{"formula": "Sb3Te2S8", "sg": "#12", "xc": "r2SCAN+rVV10", "convex hull distance ΔE_hull [meV per atom]": 124, "E_coh [eV/atom]": 2.98, "density of states at the Fermi level [per eV per atom]": 0.16, "γ_bare [mJ/(mol K²)]": 4.9, "mass density [g cm⁻³]": 4.22, "SOC-corrected formation energy [eV/atom]": -0.051}
{"formula": "Pd6ZnIn", "sg": "#123", "xc": "r2SCAN", "convex hull distance ΔE_hull [meV per atom]": 56, "E_coh [eV/atom]": 3.94, "density of states at the Fermi level [per eV per atom]": 0.90, "γ_bare [mJ/(mol K²)]": 16.96, "mass density [g cm⁻³]": 11.13}
{"formula": "Tm3Fe4Ge4", "sg": "#71", "xc": "r2SCAN", "convex hull distance ΔE_hull [meV per atom]": 26, "density of states at the Fermi level [per eV per atom]": 0.55, "γ_bare [mJ/(mol K²)]": 14.3, "mass density [g cm⁻³]": 9.01, "net moment of the non-4f electrons [μB per formula unit]": 0.00}
{"formula": "La3YSe4", "sg": "#65", "xc": "r2SCAN+rVV10", "convex hull distance ΔE_hull [meV per atom]": 11, "E_coh [eV/atom]": 5.69, "density of states at the Fermi level [per eV per atom]": 0.57, "γ_bare [mJ/(mol K²)]": 10.80, "mass density [g cm⁻³]": 6.32}
{"formula": "Ti5NiSb2", "sg": "#140", "xc": "r2SCAN", "convex hull distance ΔE_hull [meV per atom]": 15, "E_coh [eV/atom]": 4.65, "density of states at the Fermi level [per eV per atom]": 0.90, "γ_bare [mJ/(mol K²)]": 17.04, "mass density [g cm⁻³]": 6.51, "SOC-corrected formation energy [eV/atom]": -0.508}
{"formula": "Tm3Ni6Al2", "sg": "#229", "xc": "r2SCAN", "convex hull distance ΔE_hull [meV per atom]": 0.0, "density of states at the Fermi level [per eV per atom]": 0.49, "γ_bare [mJ/(mol K²)]": 12.8, "mass density [g cm⁻³]": 8.98}
{"formula": "Ba2Pt3InSn4", "sg": "P-4m2", "xc": "r2SCAN", "convex hull distance ΔE_hull [meV per atom]": 27, "E_coh [eV/atom]": 4.43, "density of states at the Fermi level [per eV per atom]": 0.40, "γ_bare [mJ/(mol K²)]": 9.5, "mass density [g cm⁻³]": 9.52, "SOC-corrected formation energy [eV/atom]": -0.754}
{"formula": "Ti2Nb3Al3", "sg": "Pmmm", "xc": "r2SCAN", "convex hull distance ΔE_hull [meV per atom]": 65, "E_coh [eV/atom]": 5.25, "density of states at the Fermi level [per eV per atom]": 0.73, "γ_bare [mJ/(mol K²)]": 13.84, "mass density [g cm⁻³]": 5.64}
{"formula": "Au2Zn3Al", "sg": "#63", "xc": "r2SCAN", "convex hull distance ΔE_hull [meV per atom]": 108, "E_coh [eV/atom]": 2.64, "density of states at the Fermi level [per eV per atom]": 0.22, "γ_bare [mJ/(mol K²)]": 3.06, "mass density [g cm⁻³]": 9.59, "SOC-corrected formation energy [eV/atom]": -0.188}
{"formula": "Nb6BiSb", "sg": "#200", "xc": "r2SCAN", "convex hull distance ΔE_hull [meV per atom]": 3, "E_coh [eV/atom]": 5.63, "density of states at the Fermi level [per eV per atom]": 0.32, "γ_bare [mJ/(mol K²)]": 6.08, "mass density [g cm⁻³]": 9.81, "SOC-corrected formation energy [eV/atom]": -0.184}
{"formula": "Eu6NbO12", "sg": "#148", "xc": "r2SCAN", "convex hull distance ΔE_hull [meV per atom]": 0.0, "E_coh [eV/atom]": 5.92, "density of states at the Fermi level [per eV per atom]": 0.48, "γ_bare [mJ/(mol K²)]": 21.7, "mass density [g cm⁻³]": 7.37}
{"formula": "Ti2MnPtC", "sg": "P4/mmm", "xc": "r2SCAN", "convex hull distance ΔE_hull [meV per atom]": 132, "E_coh [eV/atom]": 5.89, "density of states at the Fermi level [per eV per atom]": 0.76, "γ_bare [mJ/(mol K²)]": 9.00, "mass density [g cm⁻³]": 8.81, "SOC-corrected formation energy [eV/atom]": -0.711}
{"formula": "Zr3Ir2Pd", "sg": "#65", "xc": "r2SCAN", "convex hull distance ΔE_hull [meV per atom]": 94, "E_coh [eV/atom]": 6.71, "density of states at the Fermi level [per eV per atom]": 0.74, "γ_bare [mJ/(mol K²)]": 10.56, "mass density [g cm⁻³]": 11.75, "SOC-corrected formation energy [eV/atom]": -0.799}
{"formula": "La3Au3Zn", "sg": "#12", "xc": "r2SCAN", "convex hull distance ΔE_hull [meV per atom]": 40, "E_coh [eV/atom]": 4.15, "density of states at the Fermi level [per eV per atom]": 0.82, "γ_bare [mJ/(mol K²)]": 13.58, "mass density [g cm⁻³]": 9.83, "SOC-corrected formation energy [eV/atom]": -0.813}
{"formula": "Y2VB6", "sg": "#191", "xc": "r2SCAN", "convex hull distance ΔE_hull [meV per atom]": 105, "E_coh [eV/atom]": 6.18, "density of states at the Fermi level [per eV per atom]": 0.19, "γ_bare [mJ/(mol K²)]": 4.14, "mass density [g cm⁻³]": 5.07}
{"formula": "TiFeIrIn", "sg": "#216", "xc": "r2SCAN", "convex hull distance ΔE_hull [meV per atom]": 132, "E_coh [eV/atom]": 5.08, "density of states at the Fermi level [per eV per atom]": 0.53, "γ_bare [mJ/(mol K²)]": 5.04, "mass density [g cm⁻³]": 11.13, "SOC-corrected formation energy [eV/atom]": -0.361}
{"formula": "Sc4Ru2PtIn", "sg": "R-3m", "xc": "r2SCAN", "convex hull distance ΔE_hull [meV per atom]": 81, "E_coh [eV/atom]": 5.37, "density of states at the Fermi level [per eV per atom]": 0.31, "γ_bare [mJ/(mol K²)]": 5.84, "mass density [g cm⁻³]": 8.03, "SOC-corrected formation energy [eV/atom]": -0.764}
{"formula": "MnTeS", "sg": "R-3m", "xc": "r2SCAN+rVV10", "convex hull distance ΔE_hull [meV per atom]": 165, "E_coh [eV/atom]": 3.58, "density of states at the Fermi level [per eV per atom]": 0.30, "γ_bare [mJ/(mol K²)]": 2.13, "mass density [g cm⁻³]": 5.39, "SOC-corrected formation energy [eV/atom]": -0.570}
{"formula": "CaNiTi(PO4)3", "sg": "#161", "xc": "r2SCAN+U", "convex hull distance ΔE_hull [meV per atom]": 64, "density of states at the Fermi level [per eV per atom]": 0.08, "γ_bare [mJ/(mol K²)]": 3.2, "mass density [g cm⁻³]": 3.15}
{"formula": "Zr4Ir3", "sg": "#166", "xc": "r2SCAN", "convex hull distance ΔE_hull [meV per atom]": 66, "E_coh [eV/atom]": 7.13, "density of states at the Fermi level [per eV per atom]": 0.54, "γ_bare [mJ/(mol K²)]": 8.96, "mass density [g cm⁻³]": 11.4, "SOC-corrected formation energy [eV/atom]": -0.820}
{"formula": "Ti4NbIn5", "sg": "#123", "xc": "r2SCAN", "convex hull distance ΔE_hull [meV per atom]": 19, "E_coh [eV/atom]": 3.94, "density of states at the Fermi level [per eV per atom]": 0.52, "γ_bare [mJ/(mol K²)]": 12.4, "mass density [g cm⁻³]": 7.41}
{"formula": "La5AuZn4", "sg": "#123", "xc": "r2SCAN", "convex hull distance ΔE_hull [meV per atom]": 7, "E_coh [eV/atom]": 3.33, "density of states at the Fermi level [per eV per atom]": 0.89, "γ_bare [mJ/(mol K²)]": 20.9, "mass density [g cm⁻³]": 7.22, "SOC-corrected formation energy [eV/atom]": -0.439}
{"formula": "MgPt2Al2", "sg": "#59", "xc": "r2SCAN", "convex hull distance ΔE_hull [meV per atom]": 80, "E_coh [eV/atom]": 4.98, "density of states at the Fermi level [per eV per atom]": 0.41, "γ_bare [mJ/(mol K²)]": 4.85, "mass density [g cm⁻³]": 9.39, "SOC-corrected formation energy [eV/atom]": -0.911}
{"formula": "HfZrPd2", "sg": "P4/mmm", "xc": "r2SCAN", "convex hull distance ΔE_hull [meV per atom]": 97, "E_coh [eV/atom]": 5.65, "density of states at the Fermi level [per eV per atom]": 0.95, "γ_bare [mJ/(mol K²)]": 8.96, "mass density [g cm⁻³]": 10.91, "SOC-corrected formation energy [eV/atom]": -0.586}